DFT results

## BaCu$_2$O$_2$ (I4$_1$/amd)
r²SCAN+rVV10 results
cell volume (20 atoms): 323.8 Å³

## berlinite (AlPO$_4$)
GGA-PBEsol results
unit cell volume (Z = 3): 237.6 Å³
volume per atom: 13.20 Å³

## NpBr2Cl2 (Cmmm)
r²SCAN+rVV10 results
unit-cell volume (Z = 2): 316.3 Å³
volume per atom: 31.63 Å³

## GdCo$_4$Sn$_4$Ge$_2$ (Fmm2)
PBE+U results
volume of the conventional unit cell: 789.4 Å³
number of atoms in the cell: 44

## GaAs
HSE06+D3 results
unit-cell volume: 176.6 Å³
number of formula units Z: 4
volume per atom: 22.08 Å³

## rhombohedral SbI$_3$
RPBE results
remark: it relaxed far from the starting structure
unit-cell volume (hexagonal axes): 1854 Å³
number of atoms in the cell: 24

## LaTiIr$_2$Al (I-4m2)
r²SCAN results
conventional cell volume: 193.7 Å³
number of formula units Z: 2
volume per atom: 19.37 Å³

## Cs$_2$Zn$_3$Se$_4$ (Ibam)
r²SCAN results
unit cell volume (Z = 4): 1040 Å³

## AgGaTe$_2$ (R3m)
HSE06 results
cell volume V (hexagonal axes): 377.8 Å³
number of formula units Z: 3
volume per atom: 31.48 Å³

## Y2Cr2S5 (P-1)
r²SCAN+rVV10 results
volume of the conventional unit cell (Z = 4): 718.2 Å³

## TiCo6Ge6 (P6/mmm)
GGA-PBE results
unit cell volume: 169.3 Å³
number of atoms in the cell: 13

## orpiment (As2S3) (P21/c)
optB86b-vdW results
cell volume V (Z = 4): 457.2 Å³
volume per atom: 22.86 Å³